Calculations on TlSrLaBr6 in P-31c with r2SCAN+rVV10 yield a unit cell volume (Z = 2) of 700.7 Å³ and a volume per atom of 38.93 Å³.
Calculations on TiN in R3m with PBEsol yield a unit cell volume (hexagonal axes, Z = 6) of 112.9 Å³.
With BLYP, we obtain for rhombohedral KNbO3 in R3m a volume of the conventional unit cell (hexagonal axes) of 207.8 Å³ and a number of atoms in the cell of 15.
Calculations on ZnSBr2 in R3m with r²SCAN yield a volume of the conventional unit cell (hexagonal axes, Z = 18) of 2327 Å³.
With PET-OMAD-S (machine-learned potential), we obtain for WMoRu3Rh3 in Amm2 a conventional cell volume of 220.5 Å³ and a number of formula units Z of 2.
With HSE06, we obtain for Mg3Cd2ZnO6 in P3m1 a cell volume (12 atoms) of 160.4 Å³.
With r²SCAN, we obtain for IrInO4 in P2_1/c a unit-cell volume of 140.6 Å³ and a number of atoms in the cell of 12.
With LDA, we obtain for WMo2ReS8 in Pmm2 a unit cell volume of 200.6 Å³, a number of formula units Z of 1 and a volume per atom of 16.72 Å³.
With RPBE, we obtain for zinc-blende ZrC in F-43m a cell volume V of 134.0 Å³ and a number of formula units Z of 4.
Calculations on trigonal SrGe2 with PET-OMat-S (machine-learned potential) yield a cell volume (Z = 1) of 77.98 Å³.
With r²SCAN, we obtain for Zr2N in P42/mnm a unit cell volume of 96.84 Å³ and a number of atoms in the cell of 6.
Calculations on Ba2GeSe2S2 in P2_1/m with PBEsol yield a unit cell volume of 394.0 Å³, a number of formula units Z of 2 and a volume per atom of 28.15 Å³.
With r²SCAN, we obtain for Pb2AlTaO6 in P4/mmm a volume of the conventional unit cell of 122.5 Å³, a number of formula units Z of 1 and a volume per atom of 12.25 Å³.
With PBEsol, we obtain for In2AlBSb4 in Amm2 a conventional cell volume of 458.2 Å³ and a number of atoms in the cell of 16.
Calculations on Zr4TiO5 in P31m with r2SCAN+U yield a volume of the conventional unit cell of 373.2 Å³, a number of formula units Z of 3 and a volume per atom of 12.44 Å³.
Calculations on ScAgLi2 in Fm-3m with WC yield a unit-cell volume (Z = 4) of 269.8 Å³.
Calculations on Li2Ba4TiTcO6F6 in I4/mmm with r2SCAN+rVV10 yield a unit cell volume of 516.4 Å³, a number of formula units Z of 2 and a volume per atom of 12.91 Å³.
With HSE06, we obtain for CsPbBr3 in R-3c a unit cell volume (hexagonal axes) of 1246 Å³, a number of atoms in the cell of 30 and a volume per atom of 41.53 Å³.
With r2SCAN+rVV10, we obtain for CsAgHg2Si2Te6 in P-1 a volume of the conventional unit cell of 840.7 Å³ and a number of atoms in the cell of 24.
With PBEsol, we obtain for Ca3MgAg3 in Cmcm a conventional cell volume (Z = 4) of 709.0 Å³ and a volume per atom of 25.32 Å³.
With r2SCAN+rVV10, we obtain for CaFe5As3 in P2_1/m a unit cell volume (Z = 2) of 269.1 Å³.
With HSE06, we obtain for BiB2AsO6 in P1 a volume of the conventional unit cell of 132.9 Å³ and a number of atoms in the cell of 10.
With LDA, we obtain for CaGe2 in P-3m1 a unit cell volume (3 atoms) of 65.51 Å³.
With PBEsol, we obtain for MoSi4C5 in P3m1 a cell volume V (Z = 1) of 108.1 Å³.